Calculated properties

1. tetragonal NiAuCuIn (P42/mmc): DFT (PBEsol) average volume per atom 14.5 Å³ per atom
2. tetragonal Sc3MgAl2 (P4/mmm): r2SCAN meta-GGA reflectance at 450 nm 55 %, reflectance at 550 nm 62 %, reflectance at 633 nm 60 %, reflectance at 650 nm 60 %